Calculated properties

When RhIr3Ge4 in Pm is calculated with r2SCAN, the incompressibility is 179 GPa.
We ran r²SCAN+rVV10 with HSE06 band edges on Fm-3m Pt(111) on F-43m ZnS(111)A, fit 3 (remark: this method failed a lab check: a barrier's change between two metals on one substrate) and found that its n-type Schottky barrier height is 2.20 eV and its p-type Schottky barrier height is 1.20 eV. Measurements on Pt on ZnS find a Schottky barrier for electrons of 1.84 eV (300 K, vacuum cleaved, photoresponse).
When the Sb$_{Se}$ defect in monoclinic RbBSe$_3$ in P2$_1$/c, No. 14 (site 4e, (x, y, z) = (0.44, 0.68, 0.68), μ limit with the lowest defect E$_{form}$) is calculated with r²SCAN+rVV10 with HSE06 band edges, the defect formation energy ΔH$_D$,q (q = +1, E$_F$ = E$_V$) is 1.04 eV, the defect formation energy ΔH$_D$,q (q = 0, E$_F$ = E$_V$) is 1.52 eV and the defect formation energy ΔH$_D$,q (q = -1, E$_F$ = E$_V$) is 2.44 eV.
When tetragonal Mn$_3$Co$_4$Si(114) in I4/mmm, No. 139 (Mn$_3$Co$_4$Si-terminated, with Mn$_3$Co$_4$Si beneath) is calculated with r2SCAN, the outward displacement of the outermost Co atoms relative to the slab centre is 0.06 angstrom, the outward displacement of the outermost Mn atoms relative to the slab centre is 0.01 angstrom and the outward displacement of the outermost Si atoms relative to the slab centre is -0.19 angstrom.
When triclinic AgCu$_2$NiCl$_6$ in P$\bar{1}$, No. 2 is calculated with r²SCAN+U, the number of 4d electrons per silver atom in filled states is 9.8, the mean energy of the filled silver 4d states measured from the Fermi level is -2.21 eV, the number of 3d electrons per copper atom in filled states is 9.6, the mean energy of the filled copper 3d states measured from the Fermi level is -2.32 eV, the number of 3d electrons per nickel atom in filled states is 8.3 and the mean energy of the filled nickel 3d states measured from the Fermi level is -4.02 eV.
When orthorhombic K$_2$AgBi(110) in Cmcm, No. 63 (K-terminated, with Bi beneath, from the bulk band edges) is calculated with r²SCAN+rVV10, the surface ionization energy is 2.82 eV.
We ran r²SCAN + SOC on p-type carriers in hashemite (BaCrO$_4$) (remark: The holes are so heavy that they may hop rather than move in bands, which the calculation assumes) and found that its thermoelectric power (TEP) at 600 K with doping of 1e+18 per cubic centimetre is 823 μV K⁻¹, its thermoelectric power (TEP) at 600 K with doping of 1e+19 per cubic centimetre is 625 μV K⁻¹, its thermoelectric power (TEP) at 600 K with doping of 1e+20 per cubic centimetre is 427 μV K⁻¹ and its thermoelectric power (TEP) at 600 K with doping of 1e+21 per cubic centimetre is 234 μV K⁻¹.
When pyrochlore Sm$_2$Ti$_2$O$_7$ is calculated with r2SCAN (remark: 4f levels left out), the hull distance is 28 meV/atom and the ρ$_{calc}$ is 6.31 g/cm3.
When rhombohedral SrRh$_2$Zn in R$\bar{3}$m, No. 166 is calculated with r2SCAN, the incompressibility is 81 GPa.
When Na2LiGaP2 in Cmce is calculated with r²SCAN shifted to the HSE06 gap, the zero-frequency electronic refractive index is 2.70, the electronic part of the relative permittivity (ε$_{el}$) is 7.28, the refractive index n (λ = 589 nm) is 3.04, the double refraction at long wavelengths is 0.155, the birefringence (λ = 589 nm) is 0.266 and the threshold energy for direct absorption of 1 per micrometer is 2.27 eV.
When Sn on Ga's site in zinc-blende GaP in F-43m is calculated with DD-RSH-CAM (remark: further charges may be stable), the (+/0) thermodynamic transition level above the valence band edge is 2.28 eV and the (+/0) thermodynamic transition level below the conduction band edge is 0.04 eV. In the lab, GaP (F-43m) shows a defect level below the conduction band of 0.072 eV (for Sn, donor).
When triclinic La$_{12}$Ga$_{20}$O$_{47}$Se in P1, No. 1 is calculated with the Bethe-Salpeter equation (on r²SCAN's bands), the BSE binding energy of the lowest singlet exciton is 0.309 eV and the splitting between the lowest singlet and the first non-dark singlet is 0.000 meV.
We ran r2SCAN on Li2GeO3 in C2/c and found that its incompressibility is 127 GPa.
We ran r²SCAN+U on perovskite Mn$_2$CrSbO$_6$(001) (terminated by a half layer of Mn$_2$O$_2$, with 2 O beneath, from the bulk band edges) and found that its surface ionization energy is 5.45 eV.
We ran r2SCAN on tetragonal Sc$_3$Rh$_2$Al in P4/mmm, No. 123 (remark: metallic, and in good metals electrons carry most of the heat) and found that its B/G is 2.39, its longitudinal sound velocity is 5.58 km s⁻¹, its shear wave velocity is 2.89 km s⁻¹, its mean sound velocity v$_m$ is 3.24 km s⁻¹, its T$_{Debye}$ is 371 K and its minimum lattice contribution to the thermal conductivity is 0.94 W m-1 K-1.
We ran r2SCAN on rhombohedral NaTmS$_2$ in R$\bar{3}$m, No. 166 (remark: without LO-TO splitting) and found that its maximum zone-center phonon frequency (no LO-TO splitting) is 288 cm-1.
We ran r2SCAN on rhombohedral Fe$_3$Ga$_2$ in R$\bar{3}$m, No. 166 and found that its magnetic moment is 1.31 Bohr magnetons per atom.
When cubic Y$_2$Si$_2$O$_7$ in Fd$\bar{3}$m, No. 227 is calculated with HSE06, the magnetic moment is 0.00 Bohr magnetons per atom.
When orthorhombic Cs$_2$WSe$_4$ in Pnma, No. 62 is calculated with r²SCAN+rVV10, the principal component of the electric field gradient at the tungsten site is 1.82 ×10²¹ V/m² and the tungsten electric field gradient (EFG) asymmetry parameter is 0.81.
When trigonal AgInSe$_2$ in P3m1, No. 156 is calculated with r²SCAN+rVV10, the ρ$_{calc}$ is 6.50 g/cm3, the energy above the convex hull of competing phases is 36 meV/atom and the energy of cohesion is 3.27 eV atom⁻¹. Measurements on AgInSe2 (I-42d) find a cohesive energy of 3.122 eV per atom (heat of atomization). Measurements on AgInSe2 (chalcopyrite, I-42d) find a density of 5.8 g/cm³.
When tetragonal CaCu$_2$O$_2$ in I4$_1$/amd, No. 141 is calculated with HSE06, the electronic part of the relative permittivity (ε$_{el}$) is 5.09, the n is 2.26, the double refraction is 0.079, the below-gap reflectance is 0.149 and the clamped-ion polarisability is 8.99 Å³ per formula unit.
When triclinic C$_{12}$H$_{11}$IO$_4$ in P$\bar{1}$, No. 2 is calculated with r²SCAN+rVV10, the rigidity modulus is 5.7 GPa, the Young's modulus E is 14.7 GPa, the Poisson ratio is 0.29, the ρ$_{calc}$ is 2.02 g/cm3, the bulk modulus is 10.8 GPa and the A^U is 7.3.
When tetragonal Ag$_4$NiF$_6$ in P4/mnc, No. 128 is calculated with r²SCAN+U shifted to the HSE06 gap, the n$_o$(589 nm) is 1.82 and the refractive index for 589 nm light polarised parallel to the c-axis is 1.79.
When monoclinic RbPbHgBr$_5$ in C2/c, No. 15 is calculated with r²SCAN+rVV10, the hull distance is 61 meV/atom, the energy of cohesion is 2.57 eV atom⁻¹, the ρ$_{calc}$ is 4.96 g/cm3 and the formation energy with SOC is -1.028 eV atom⁻¹.